Calculated properties

triclinic Fe$_{3}$VSb$_{2}$(PO$_{4}$)$_{6}$ (space group P1, No. 1) by r2SCAN+U => other spins edge below the valence band top 1.52 eV, other spins edge above the conduction band bottom 0.03 eV
rhombohedral ScVO$_{3}$ (space group R-3, No. 148) by r2SCAN+U => other spins edge below the valence band top 2.41 eV, other spins edge above the conduction band bottom 0.97 eV
monoclinic Na$_{2}$V(CO$_{3}$)(PO$_{4}$) (space group P2$_{1}$, No. 4) by r2SCAN+U => other spins edge below the valence band top 1.76 eV, other spins edge above the conduction band bottom 1.24 eV
orthorhombic Cs$_{2}$CeInCl$_{6}$ (space group Pmmn, No. 59) by r2SCAN+U => other spins edge below the valence band top 0.62 eV, other spins edge above the conduction band bottom 0.84 eV
rhombohedral MnIn$_{2}$TiO$_{6}$ (space group R3, No. 146) by r2SCAN+U => other spins edge below the valence band top 1.67 eV, other spins edge above the conduction band bottom 0.14 eV
Fe3O4 (space group P2/m) by r2SCAN+U => other spins edge below the valence band top 0.15 eV, other spins edge above the conduction band bottom 0.58 eV
triclinic Fe$_{3}$Cr$_{2}$V(PO$_{4}$)$_{6}$ (space group P1, No. 1) by r2SCAN+U => other spins edge below the valence band top 1.63 eV, other spins edge above the conduction band bottom 0.01 eV